DFT results

r2SCAN run on UAuGa (space group P63/mmc) finished: density of states at the Fermi energy including spin-orbit interaction = 0.46 per eV per atom
r2SCAN run on triclinic europium(III) borate finished: convex hull distance ΔE_hull = 35 meV atom⁻¹, E_coh per atom = 6.37 eV atom⁻¹, density = 5.91 g/cm3
PBEsol run on VRuPtAu (space group Pmmm), -3% biaxial strain in the (100) plane finished: wavenumber of the lowest-lying optical phonon at the Brillouin zone centre (negative if imaginary) = -51.89 1/cm
r2SCAN run on Fe2Ni3 (space group Fdd2) finished: orbital-resolved DOS at EF for Fe 3d (eV⁻¹ per Fe atom) = 0.57, orbital-resolved DOS at EF for Ni 3d (eV⁻¹ per Ni atom) = 0.46
HSE06 run on Zn2Hg4Se5Te (space group P3m1), +1% (10-10) biaxial strain finished: calculated band gap = 0.00 eV
r2SCAN run on InGaN2 (space group Pmc21), neutral N vacancy, site 2b at 0.5 0.36 0.14, N-rich finished: unrelaxed E_form = 1.85 eV
HSE06 run on Mg2SeS (space group Pmc21), (1,1) superlattice finished: CBM effective mass = 0.24 m_0
r2SCAN run on magnesium monoxide (MgO) (space group P3m1), keeping the ZnO lattice finished: median optical transition energy E_med = 10.13 eV
r2SCAN run on MgIn2GaSn2 (space group Ibam) finished: shortest Ga–Sn distance = 2.88 Å, shortest In–Sn distance = 2.98 Å, shortest Mg–Sn distance = 3.02 Å
r2SCAN+rVV10 run on C10H8N2O6V2Zn (space group P-1) finished: formation energy = -0.73 eV atom⁻¹
r2SCAN + spin-orbit coupling run on Sr2AlO3F (space group P4/nmm), electrons finished: peak thermoelectric power factor per relaxation time at 300 K for a thermopower magnitude of 100 μV/K or more = 3.1 ×10¹⁰ W/(m K² s), peak thermoelectric power factor per relaxation time at 600 K for a thermopower magnitude of 100 μV/K or more = 11 ×10¹⁰ W/(m K² s)
r2SCAN+rVV10 run on Pnma LaInO3(001) with a C2/m Nb2Se(100) overlayer, fit 2 (remark: this method failed a lab check: work of separation) finished: ideal work of separation (W_sep) = 1.85 J m-2
r2SCAN with HSE06 band edges run on AgAuO2 (space group P21/c), interstitial H finished: (1+/0) charge transition level above the VBM = 1.73 eV, (1+/0) charge transition level below the CBM = 0.08 eV
PBEsol run on SrH2CaO2BrCl (space group Cm), on the lattice of SrH2PbO2BrCl finished: wavenumber of the lowest-lying optical phonon at the Brillouin zone centre (negative if imaginary) = 48.57 1/cm, average high-frequency dielectric constant = 3.088, directionally averaged long-wavelength refractive index = 1.757
r2SCAN shifted to the HSE06 gap run on KAuCO3 (space group Ibca) finished: refractive index n (λ → ∞) = 1.98, ε∞ = 3.93, 589 nm refractive index = 2.07, optical anisotropy Δn in the long-wavelength limit = 0.122, birefringence value (Δn) at λ = 589 nm = 0.198, Abbe number (νd) = 15
r2SCAN run on CrRhO4 (space group I41md) finished: Curie temperature = 437 K, T_MFA = 588 K, paramagnetic Curie temperature θp = 588 K
PBEsol run on YNiGe (space group P4/nmm) (remark: without LO-TO splitting) finished: highest-frequency Γ mode without LO–TO splitting = 230 1/cm
HSE06 run on Cu2Pt3 (space group P-3m1) (remark: doubtful: it includes the strain energy of another functional's geometry) finished: formation energy = 0.13 eV atom⁻¹
r2SCAN+rVV10 with HSE06 band edges run on C2 BaTi2O5(10-1) deposited on Fd-3m Ge(110) finished: valence band offset Ev(film) − Ev(substrate) = -3.17 eV, conduction band offset Ec(film) − Ec(substrate) = -0.27 eV
r2SCAN+rVV10 with HSE06 band edges run on I4/mmm TiGa3(112) on P21/m HfS3(001) (remark: this method failed a lab check: a barrier's change between two metals on one substrate) finished: φBn = 0.30 eV, φBp = 1.64 eV
PBEsol run on CdHg4Se3STe (space group C2221), +1% biaxial strain in the (010) plane finished: atomic volume = 29.2 Å^3/atom
r2SCAN run on rhenium dinitride (ReN2) (space group P21/c) finished: real part of the relative permittivity at 633 nm = 25, optical dielectric constant (imaginary part, 633 nm) = 11
r2SCAN shifted to the HSE06 gap run on CaZn2N2 (space group P-3m1) finished: refractive index at 589 nm (E ⊥ c) = 2.72, c-axis refractive index at 589 nm = 2.88
r2SCAN run on Cs3Mg2Cl7 (space group I4/mmm) finished: net magnetic moment μ = 0.00 Bohr magnetons per atom